Computed values

Q: What does r2SCAN give for tetragonal ZrNi₈ [I4/mmm, No. 139]?
A: The total magnetic moment is 3.36 μB/formula unit.

Q: What does r2SCAN+rVV10 give for monoclinic Tl₃S₂ [Pm, No. 6]?
A: The total magnetic moment is 0.00 μB/formula unit.

Q: What does HSE06 give for tetragonal MnRu₄Si₃ [I4/mmm, No. 139]?
A: The total magnetic moment is 0.00 μB/formula unit.

Q: What does r2SCAN give for triclinic AgRh(PO₄)₂ [P1̄, No. 2]?
A: The total magnetic moment is 1.97 μB/formula unit.

Q: What does PBEsol give for hexagonal NbMnSi [P6̄2m, No. 189] (remark: other calculations of this phase find no net moment)?
A: The total magnetic moment is 0.64 μB/formula unit.

Task: estimate the r2SCAN+rVV10 result for BaCaP2Se6 [P21].
Answer: total magnetic moment 0.00 μB/formula unit

Q: What does PBE0 give for zinc-blende manganese sulfide (remark: in its own antiferromagnetic order)?
A: The total magnetic moment is 0.00 μB/formula unit.

Task: estimate the r2SCAN+rVV10 result for monoclinic LiZn₂Cl₅ [P2₁, No. 4].
Answer: total magnetic moment 0.00 μB/formula unit

Task: estimate the r2SCAN result for rhombohedral CaEuTh₂P₄ [R3̄m, No. 166] (remark: the magnetic order is undecided).
Answer: total magnetic moment 0.00 μB/formula unit

Q: What does PBE give for cubic MoNi₂Sn [Fm3̄m, No. 225] (remark: another spin order may be lower)?
A: The total magnetic moment is 1.23 μB/formula unit.

Task: estimate the r2SCAN result for triclinic Zr₁₅PoO₃₂ [P1, No. 1].
Answer: total magnetic moment 0.00 μB/formula unit

Q: What does r2SCAN give for tetragonal Zr₅Ti₃Co₂Ag₆ [I4mm, No. 107] (remark: another spin order may be lower)?
A: The total magnetic moment is 4.89 μB/formula unit.